First-principles data

compound & space group & theory & unit-cell volume (20 atoms) [Å³] \\
\hline
tetragonal Pd15ThY4 & P4/mmm & DFT-r2SCAN & 348.0 \\